First-principles data

formula, symmetry, theory, μ_n in the cell [cm² V⁻¹ s⁻¹], hole mobility μ_p in the solar cell [cm² V⁻¹ s⁻¹]
ZnIn2SnO6, R3, AMSET (on r²SCAN's bands), 276.8, 3.9